{"formula": "Li2HgCl4", "sg": "I-42m", "xc": "LDA", "average volume per atom [Å^3/atom]": 22}